Calculated properties

[HSE06] Tl3PbI5 (thallium lead iodide) (P212121, orthorhombic): calculated min. direct gap = 3.22 eV, calculated band gap with SOC = 2.51 eV, calculated spin-orbit-corrected direct band-gap energy = 2.51 eV
[r2SCAN+rVV10] RhTeCl (C2/m, monoclinic), 300 K: 50% quantile of the κ_L-weighted phonon frequency distribution for a 100 nm grain size = 63 cm⁻¹, 90% quantile of the κ_L-weighted phonon frequency distribution for a 100 nm grain size = 111 cm⁻¹
[r2SCAN with spin–orbit coupling] Sc2O2Te (I4/mmm, tetragonal) (remark: The undoped crystal's own electrons and holes change the coefficient by 10 μV/K or more up to 10¹⁹ per cm³ at 600 K and up to 10²⁰ at 900 K, and the second set's often at heavier doping and lower temperature too. Those values hang on the gap, and on giving electrons and holes the same relaxation time. r2SCAN usually makes a gap too narrow. HSE06 gives these bands a gap of 0.55 eV): intrinsic σ/τ at 300 K = 0.011 ×10¹⁸ per Ω m s, intrinsic σ/τ at 600 K = 0.79 ×10¹⁸ per Ω m s, intrinsic σ/τ at 900 K = 3.8 ×10¹⁸ per Ω m s
[PET-OMat-S (machine-learned potential)] Mg2SiGeBi4 (I-4, tetragonal): heat of formation = 0.15 eV atom⁻¹
[HSE06+D3] C4H8N2O2Se (P-1, triclinic), (010) biaxial strain, ε_∥ = +1%, ε_⊥ = 0: calculated electronic band gap = 3.42 eV
[r2SCAN] KNa2POS3 (Cm), at 0.5 GPa: lowest optical phonon frequency at Γ (imaginary shown as negative) = 80.82 cm⁻¹, average high-frequency dielectric constant = 3.242, n_∞ (orientational average) = 1.800
[r2SCAN] Au7ZnAl2 (I4/mmm), (211) surface: specific surface energy = 0.88 J/m2
[HSE06] Pt-Ni-Ag-Co compound Pt2NiAgCo8 (P2/m, monoclinic), +1% [010] uniaxial strain: calculated electronic band gap = 0.00 eV
[r2SCAN+rVV10] film of RuGa2(001) [Fddd] on BaH2(001) [Pnma]: W_sep = 1.41 J/m2, minimum distance across the interface d_min = 1.66 Å, interface dipole Δ = 2.58 eV
[r2SCAN] Y-Au-Al compound Y2AuAl2 (P4/mbm, tetragonal): DOS at the Fermi level (SOC included) = 0.65 per eV per atom
[r2SCAN+rVV10 with HSE06 band edges] 2H-molybdenum diselenide (P63/mmc, hexagonal), substitutional Br impurity at the Se site, in the growth regime where the defect forms most readily (remark: The perfect crystal gains by a distortion that a defect or a carrier set off in another calculation, so it is probably unstable at 0 K, and these numbers are for the undistorted form): formation energy for E_F in the middle of the band gap = 1.21 eV
[r2SCAN] Fr2NpO4 (francium neptunium oxide) (I4/mmm, tetragonal): Np spin moment magnitude (with SOC) = 0.88 μB
[r2SCAN+rVV10] Sn4S5 (tin sulfide) (I4/m, tetragonal): calculated electronic band gap = 0.00 eV
[r2SCAN+rVV10] C15H12N4O2 (P-1): hull distance = 304 meV/atom, E_coh per atom = 5.14 eV atom⁻¹, volumetric mass density = 1.54 g/cm^3
[r2SCAN+rVV10] amorphous CH (atomic ratio C:H = 70:30, 1.728 g/cm3) (remark: a learned potential made the glass): tensile modulus = 109 GPa, CN_avg = 3.15, average nearest-neighbor bond length = 1.434 Å, E_form = 0.261 eV atom⁻¹, hydrostatic pressure = 1.1 GPa
[the RPA on the bulk modulus (on r2SCAN's orbitals)] CaCo2Si2 (calcium cobalt silicide) (I4/mmm, tetragonal): bulk modulus K calculated within the RPA = 112 GPa
[r2SCAN+rVV10] film of AgSbF6(110) [Ia-3] on MgSe(100) [Fm-3m]: W_sep = 0.59 J/m2, minimum distance across the interface d_min = 1.85 Å, interface dipole Δ = 1.42 eV
[a hydrogen-like model (on r2SCAN's band mass)] YTa3N6 (yttrium tantalum nitride) (P21/m, monoclinic), substitutional Te impurity at the Y site (remark: a hydrogen-like estimate): E_C − E_D = 0.00 eV, distance of the deepest charge transition level from the closer band edge = 0.00 eV
[r2SCAN] Cs2Hg2ZnSnSb4 (C222, orthorhombic), temperature: 300: max. principal κ_L (300 K, BTE, r2SCAN) = 0.36 W/(m·K), κ_L (avg., isotopically pure, 300 K, r2SCAN-BTE) = 0.26 W/(m·K), Γ_4ph/Γ_total of heat-carrying phonons at 300 K (r2SCAN, BTE) = 19.7 %, Λ_50 at 300 K (phonon BTE, r2SCAN) = 3.7 nm, κ_L along a at 300 K (BTE, r2SCAN) = 0.28 W/(m·K), BTE-calculated b-direction phonon thermal conductivity κ_ph at 300 K in r2SCAN = 0.13 W/(m·K)
[SevenNet-0 (machine-learned potential)] RbAcS2 (rubidium actinium sulfide) (P63/mmc, hexagonal): heat of formation = -1.89 eV atom⁻¹
[r2SCAN] Co3Ga3Ge (R-3m) (remark: metallic, and in good metals electrons carry most of the heat): Pugh's ratio B/G = 2.14, longitudinal speed of sound = 5.62 km/s, S-wave velocity V_S = 3.01 km/s, Debye-averaged speed of sound = 3.37 km/s, Debye temp. = 427 K, lower limit of lattice thermal conductivity = 1.2 W/(m·K)
[PET-OMAD-S+D3(BJ) (machine-learned potential)] TiSnPt2S8 (titanium tin platinum sulfide) (C2/m, monoclinic): mean atomic volume = 19.0 Å^3/atom
[HSE12s+SOC] Sn2Ge3Si3 (Pm, monoclinic): calculated electronic band gap = 0.44 eV
[r2SCAN with HSE06 band edges] pyroxene CaZnGe2O6, antisite Ge on the Zn sublattice, in the growth regime where the defect forms most readily: formation energy for E_F in the middle of the band gap = -0.75 eV
[r2SCAN] InHf4N2S (P-6m2, hexagonal): In 5s PDOS per atom integrated over occupied states = 1.1, E_F-referenced center of mass of the occupied In 5s partial DOS = -6.12 eV, In 5p PDOS per atom integrated over occupied states = 2.2, E_F-referenced center of mass of the occupied In 5p partial DOS = -3.23 eV, Hf 5d PDOS per atom integrated over occupied states = 2.7, E_F-referenced center of mass of the occupied Hf 5d partial DOS = -3.69 eV
[r2SCAN+rVV10] amorphous Zn63Ga22Si15 oxide (remark: a learned potential made the glass; this method failed its lab check; its conductivities tend to be low): κ_AF(300 K) = 0.706 W/(m·K), thermal diffusivity (300 K) = 0.280 mm²/s
[r2SCAN] MnZr2N3 (manganese zirconium nitride) (Immm, orthorhombic): V_zz at the Mn nucleus = -7.55 ×10²¹ V/m², asymmetry parameter of the electric field gradient at Mn = 0.36, Mn NQCC (absolute value) = 60.2 MHz, highest-frequency Mn NQR line = 17.6 MHz, V_zz at the Zr nucleus = -5.27 ×10²¹ V/m², asymmetry parameter of the electric field gradient at Zr = 0.15
[r2SCAN+rVV10] Fm-3m BaSe(100) on R-3m RbLuO2(10-11), fit 2: W_sep = 0.334 J/m2, minimum distance across the interface d_min = 2.66 Å, interface dipole Δ = 2.52 eV
[HISS] Sr-In compound SrIn5 (P6/mmm, hexagonal), neutral antisite Sr on the In sublattice (14-fold site), 36-atom supercell (remark: doubtful): DOS within ~0.4 eV of E_F = 0.469 states/eV per atom
[r2SCAN+rVV10 shifted to the HSE06 gap] K3Au3As2 (R-3m): calculated blueshift of the absorption onset from the bandgap = 0.01 eV, photon energy hν at the 10 per micron onset of direct absorption = 1.97 eV, direct absorption coefficient at 589 nm = 15 per μm, maximum theoretical PV efficiency for a 0.5-micrometer-thick absorber (direct absorption only) = 32.6 %
[HSE06 with spin–orbit coupling] Nb3TeI7 (P3m1, trigonal): S (undoped, 600 K) = -329 μV/K, S (undoped, 900 K) = -289 μV/K
[r2SCAN+rVV10 shifted to the HSE06 gap] USe2I2 (P-1, triclinic): static refractive index n(0) = 2.34, optical dielectric constant = 5.46, n at 589 nm = 2.53, long-wavelength birefringence = 0.182, Δn at 589 nm = 0.253, photon energy hν at the 1 per micron onset of direct absorption = 2.25 eV